Computed values

NbI2Br2 (No. 8) by r²SCAN+rVV10 => unit cell volume 660.4 Å³, number of formula units Z 4, volume per atom 33.02 Å³
Ca2SeTe (No. 160) by PET-OMat-S+D3(BJ) (machine-learned potential) => unit cell volume (hexagonal axes) 461.7 Å³, number of formula units Z 3
ScSBr (No. 59) by rev-vdW-DF2 => unit cell volume 151.5 Å³, number of formula units Z 2
Fe2SnGe (No. 187) by PBEsol => unit cell volume 185.2 Å³, number of formula units Z 3
Ni2RhPtGe2 (No. 99) by r2SCAN => unit cell volume (Z = 1) 79.44 Å³, volume per atom 13.24 Å³
InTiF4 (P-43m) by SevenNet-0 (machine-learned potential) => unit cell volume 149.5 Å³, number of atoms in the cell 6, volume per atom 24.92 Å³
Cs3VTe4 (No. 217) by r²SCAN+D3(BJ)-ATM => unit cell volume 742.5 Å³, number of atoms in the cell 16
LiCuZrSeS2 (No. 63) by r2SCAN => unit cell volume (Z = 4) 461.5 Å³, volume per atom 19.23 Å³
cubic double perovskite Sr2CrReO6 by MACE-MPA-0 (machine-learned potential) => unit cell volume (Z = 4) 497.6 Å³
V5WSi2 (No. 115) by r2SCAN => unit cell volume 105.0 Å³, number of atoms in the cell 8
Hf4ZrC4 (No. 87) by r2SCAN => unit cell volume 252.7 Å³, number of formula units Z 2
Cs2KIrH6 (No. 225) by r²SCAN+rVV10 => unit cell volume 671.0 Å³, number of atoms in the cell 40